According to r2SCAN + spin-orbit coupling, holes in Be2SiO4 (R-3) has a highest power factor over relaxation time (300 K) of 16 ×10¹⁰ W/(m K² s), a highest power factor over relaxation time (600 K) of 27 ×10¹⁰ W/(m K² s) and a highest power factor over relaxation time (900 K) of 32 ×10¹⁰ W/(m K² s).

According to r2SCAN, Zn7BeTeSe7 (P1) has an energy above competing phases of 18 meV/atom.

According to HSE06, the (001) surface plane of orthorhombic CsO4I (7.2-Å-thick slab) has a calculated smallest direct gap of 4.972 eV.

At the r2SCAN level, PdRhP (F-43m) shows a states at the Fermi level of 0.54 per eV per atom.

At the PBEsol level, Co2LuLaSi2 (Imma) shows a lowest optical phonon at the zone centre (negative if imaginary) of 89.58 cm⁻¹.

At the r2SCAN level, Y2Cu (Pnma) shows a unscreened plasma energy of free electrons of 2.29 eV, a least unscreened plasma energy over polarisations of 1.92 eV, a lowest plasmon of 6.69 eV, a plasmonic quality −ε1/ε2 at 633 nm of 0.18, a sunlight absorbed by an opaque piece of 46 % and a daylight through a 10 nm film of 30 %.

At the r2SCAN level, BiGaSr2O6 (C2/m) shows a calculated smallest direct gap of 1.074 eV.

At the r2SCAN level, a (001) surface slab of Ir2O2F3 (with a thickness of about 11 Å, orientation given in the ordered crystal's own axes) shows a work function of 6.32 eV.